1. cuprite-type argentous oxide: SevenNet-l3i5 (machine-learned potential) volume of the unit cell 113.6 Å³, number of atoms in the cell 6
2. CaMgTi₂P₄ (P4/mmm): DFT-r2SCAN volume of the unit cell 143.7 Å³, number of formula units Z 1